Sc6Sn2CN (P4/mmm, #123) | DFT (r2SCAN) | energy above hull 0.0 meV/atom | cohesive energy 5.40 eV/atom | states at Fermi level 0.54 per eV per atom | unenhanced Sommerfeld coefficient 12.7 mJ/(mol K²) | density 4.91 g/cm³ | formation energy with spin-orbit coupling -1.096 eV/atom
Fe6B3N2 (R-3m, #166), under 6 GPa pressure | PBEsol+DMFT | electronic heat capacity coefficient γ 78.62 mJ/(mol K²)
(001)-oriented NbWB surface (Cmcm, #63), film 4.7 angstroms in thickness | PBEsol+DMFT | electronic heat capacity coefficient γ 2.829 mJ/(mol K²)
GdMoO4F (P21/c, #14) | DFT (r2SCAN) | vibrational entropy (50 K) 14.0 J/(mol K) | vibrational entropy (100 K) 46.2 J/(mol K) | vibrational entropy (200 K) 109.2 J/(mol K) | vibrational entropy (298 K) 158.2 J/(mol K) | vibrational entropy (600 K) 262.5 J/(mol K) | vibrational entropy (1000 K) 347.2 J/(mol K)
Ti2CoAl3 (R-3m, #166), under 8 GPa pressure | PBEsol+DMFT | electronic heat capacity coefficient γ 16.512 mJ/(mol K²)
Ba3Cu4Ga2 (C2/m, #12) | DFT (r2SCAN) | energy above hull 39 meV/atom | cohesive energy 3.24 eV/atom | states at Fermi level 0.60 per eV per atom | unenhanced Sommerfeld coefficient 12.78 mJ/(mol K²) | density 5.84 g/cm³
Rh2SnTe (P21/c, #14) | DFT (r2SCAN) | energy above hull 27 meV/atom | cohesive energy 4.54 eV/atom | states at Fermi level 0.42 per eV per atom | unenhanced Sommerfeld coefficient 3.96 mJ/(mol K²) | density 9.95 g/cm³ | formation energy with spin-orbit coupling -0.428 eV/atom
Nb2SeS2 (C2221) | PET-OMat, harmonic, at constant volume, on a structure that the potential relaxed and DFT didn't | harmonic heat capacity at 298 K by a learned potential 111.0 J/(mol K)
LaSc3 (P-6m2, #187) | DFT (r2SCAN) | energy above hull 87 meV/atom | cohesive energy 3.92 eV/atom | states at Fermi level 1.07 per eV per atom | unenhanced Sommerfeld coefficient 10.08 mJ/(mol K²) | density 4.09 g/cm³
Ca2CuGa7 (P4mm, #99) | DFT (r2SCAN) | energy above hull 0.0 meV/atom | cohesive energy 3.23 eV/atom | states at Fermi level 0.20 per eV per atom | unenhanced Sommerfeld coefficient 4.7 mJ/(mol K²) | density 5.55 g/cm³
(Ga2O3)0.342(SiO2)0.389(WO3)0.268 glass | r2SCAN+rVV10 (remark: a learned potential made the glass) | vibrational entropy at 300 K 2.25 k_B per atom | zero-point energy 82.3 meV/atom
ScNi2Al5 (Immm, #71) | DFT (r2SCAN) | energy above hull 92 meV/atom | cohesive energy 4.42 eV/atom | states at Fermi level 0.29 per eV per atom | unenhanced Sommerfeld coefficient 5.52 mJ/(mol K²) | density 3.98 g/cm³
CuHg2Pt2O6 (C2/m) | DFT (r2SCAN) | energy above hull 101 meV/atom | cohesive energy 3.52 eV/atom | states at Fermi level 0.09 per eV per atom | unenhanced Sommerfeld coefficient 2.3 mJ/(mol K²) | density 9.14 g/cm³ | formation energy with spin-orbit coupling -0.506 eV/atom
SrTiH4 (R-3m, #166), under 2 GPa pressure | PBEsol+DMFT | electronic heat capacity coefficient γ 7.764 mJ/(mol K²)
ScGeSbO6 (P42nm, #102) | DFT (r2SCAN) | vibrational entropy (50 K) 4.5 J/(mol K) | vibrational entropy (100 K) 24.3 J/(mol K) | vibrational entropy (200 K) 82.8 J/(mol K) | vibrational entropy (298 K) 139.5 J/(mol K) | vibrational entropy (600 K) 270.0 J/(mol K) | vibrational entropy (1000 K) 378.0 J/(mol K)
Ca2Ir3PdSi4 (P-4m2) | DFT (r2SCAN) | energy above hull 63 meV/atom | cohesive energy 5.74 eV/atom | states at Fermi level 0.55 per eV per atom | unenhanced Sommerfeld coefficient 13.1 mJ/(mol K²) | density 8.62 g/cm³ | formation energy with spin-orbit coupling -0.900 eV/atom
Ge25Te20Se55 glass (at.%) | r2SCAN+rVV10 (remark: a learned potential made the glass) | vibrational entropy at 300 K 5.09 k_B per atom | zero-point energy 26.2 meV/atom
ordered Ba0.5Sr0.5CuGe (P-3m1, #164) | DFT (r2SCAN) | energy above hull 46 meV/atom | cohesive energy 3.66 eV/atom | states at Fermi level 0.83 per eV per atom | unenhanced Sommerfeld coefficient 5.91 mJ/(mol K²) | density 5.59 g/cm³
hexagonal YGaO3 (P63cm, #185) | DFT (r2SCAN) | isochoric heat capacity (50 K) 10.5 J/(mol K) | isochoric heat capacity (100 K) 36.0 J/(mol K) | isochoric heat capacity (200 K) 76.5 J/(mol K) | isochoric heat capacity (298 K) 97.0 J/(mol K) | isochoric heat capacity (600 K) 116.5 J/(mol K) | isochoric heat capacity (1000 K) 121.5 J/(mol K)
CsLaFe4P4 (P4/mmm, #123) | DFT (r2SCAN) | energy above hull 2 meV/atom | cohesive energy 4.39 eV/atom | states at Fermi level 0.28 per eV per atom | unenhanced Sommerfeld coefficient 6.6 mJ/(mol K²) | density 5.32 g/cm³
Ca2PtGe (Amm2) | DFT (r2SCAN) | energy above hull 70 meV/atom | cohesive energy 4.29 eV/atom | states at Fermi level 0.54 per eV per atom | unenhanced Sommerfeld coefficient 5.08 mJ/(mol K²) | density 5.80 g/cm³ | formation energy with spin-orbit coupling -0.841 eV/atom
EuYRh2B2N2 (P4mm, #99) | DFT (r2SCAN) | energy above hull 5 meV/atom | cohesive energy 6.08 eV/atom | states at Fermi level 0.56 per eV per atom | unenhanced Sommerfeld coefficient 10.48 mJ/(mol K²) | density 7.89 g/cm³
Co2Ag3Al3 (P4/mmm) | PBEsol+DMFT | electronic heat capacity coefficient γ 19.472 mJ/(mol K²)
PdNiTe4 (P2/m) | PBEsol+DMFT | electronic heat capacity coefficient γ 7.050 mJ/(mol K²)
Y3IrIn (Fmmm) | DFT (r2SCAN) | energy above hull 67 meV/atom | cohesive energy 5.04 eV/atom | states at Fermi level 0.68 per eV per atom | unenhanced Sommerfeld coefficient 8.05 mJ/(mol K²) | density 7.41 g/cm³ | formation energy with spin-orbit coupling -0.656 eV/atom
MnAu6Zn2 (C2/c) | DFT (r2SCAN) | energy above hull 36 meV/atom | cohesive energy 3.15 eV/atom | states at Fermi level 0.23 per eV per atom | unenhanced Sommerfeld coefficient 4.86 mJ/(mol K²) | density 15.11 g/cm³ | formation energy with spin-orbit coupling -0.191 eV/atom
Ta2Ru3Pt2 (C2/m, #12) | DFT (r2SCAN) | energy above hull 101 meV/atom | cohesive energy 7.05 eV/atom | states at Fermi level 0.66 per eV per atom | unenhanced Sommerfeld coefficient 10.92 mJ/(mol K²) | density 16.59 g/cm³ | formation energy with spin-orbit coupling -0.453 eV/atom
ordered In0.75Ga0.25N (Cm, #8) | DFT (r2SCAN) | volume at 300 K 14.59 Å³/atom | density at 300 K 6.69 g/cm³ | static bulk modulus 150 GPa | bulk modulus at 0 K 146 GPa | bulk modulus at 300 K 145 GPa | heat capacity at constant pressure at 300 K 38.4 J/(mol K)
PdIn6 (P4/mmm, #123) | DFT (r2SCAN) | cohesive energy 2.80 eV/atom | states at Fermi level 0.44 per eV per atom | unenhanced Sommerfeld coefficient 7.28 mJ/(mol K²) | density 7.69 g/cm³
(10-10)-oriented Y3Ir2NiAl3 surface (P-62m, #189), film 6.0 angstroms in thickness | PBEsol+DMFT | electronic heat capacity coefficient γ 16.812 mJ/(mol K²)
Mg3RuAu2 (P4/mmm, #123) | PBEsol+DMFT | electronic heat capacity coefficient γ 7.284 mJ/(mol K²)
CaPd3Au2 (P6/mmm, #191) | DFT (r2SCAN) | energy above hull 0.0 meV/atom | cohesive energy 4.02 eV/atom | states at Fermi level 0.45 per eV per atom | unenhanced Sommerfeld coefficient 6.42 mJ/(mol K²) | density 11 g/cm³ | formation energy with spin-orbit coupling -0.484 eV/atom